First-principles data

When RuK2Cl2F4 (C2/m, No. 12) is calculated with r2SCAN, the Curie Weiss temperature is -0.78 K.
When a vacancy of As next to a vacancy of Ga in CuAu-I ordered InGaAs2 (P-4m2) (an ordered alloy) is calculated with r2SCAN, the transition level above valence band (0/-2) is 0.19 eV.
When the (100) surface plane of ordered ZnSn$_{0.5}$Si$_{0.5}$As$_{2}$ (No. 121) (film thickness 14.2 Å) is calculated with optPBE-vdW, the surface electron affinity is 4.92 eV.
When a two-dimensional crystal of Ni$_{2}$AsSe$_{2}$ (bilayer, 180° twist, Se on top of Se) is calculated with r2SCAN, the density of states within about 0.2 eV of the Fermi level is 0.470 states/eV per atom.
We ran r2SCAN, from the Fermi surface on Co2ZrAl (Fm-3m) and found that its mean plasma frequency is 3.96 eV.
When BaCu$_{2}$O$_{2}$ (No. 141) is calculated with r2SCANh, the theoretical band gap is 2.34 eV.
We ran r2SCAN on VCoNi$_{2}$ (No. 38) and found that its field gradient Vzz (Co) is 3.15 ×10²¹ V/m², its field gradient's asymmetry (Co) is 0.47, its quadrupole coupling size (Co) is 32.0 MHz and its highest NQR line (Co) is 6.69 MHz.
We ran r2SCAN on Nb$_{4}$C$_{3}$P (No. 194) and found that its volume is 12.4 Å³ per atom.
We ran r2SCAN on InIr$_{4}$Se$_{8}$ (No. 216) and found that its band centre from the Fermi level (filled shells, Se 4p) is -3.56 eV.
We ran r2SCAN+U shifted to the HSE06 gap on ScZrMoO$_{6}$ (No. 102) and found that its theoretical onset above band gap is 0.11 eV, its onset of direct absorption at 10 per μm is 3.62 eV, its direct absorption at 589 nm is 0.19 per μm and its efficiency of an ideal solar cell 0.5 μm thick by direct absorption is 13.5 %.
We ran HSE06 on Na$_{2}$LiSb (No. 216) and found that its lattice constant a is 7.162 Å, its density is 3.158 g/cm³ and its mean distance to the nearest neighbour is 3.101 Å.
We ran r2SCAN on VAl10 (Fd-3m) (at 600 K) and found that its median free path (heat carriers) is 9.2 nm, its median speed (heat carriers) is 3.9 km/s and its median lifetime (heat carriers) is 1.8 ps.